DFT results

cubic Fe2 Mg1 in Fd-3m was studied in DFT-r2SCAN, where its unit-cell volume equals 348.7 Å³, its number of formula units Z equals 8 and its volume per atom equals 14.53 Å³.
orthorhombic Hf2 Ni1 Si3 in Fmmm was studied in DFT-r2SCAN, where its unit-cell volume (Z = 8) equals 735.3 Å³.
Within CHGNet 0.3.0 (machine-learned potential), orthorhombic Ir1 O4 Ta1 in Cmmm is found to have a unit-cell volume (Z = 2) of 139.6 Å³.
rhombohedral Ga1 O3 Sc1 in R32 was studied in DFT-PBE, where its unit-cell volume (hexagonal axes) equals 331.8 Å³, its number of formula units Z equals 6 and its volume per atom equals 11.06 Å³.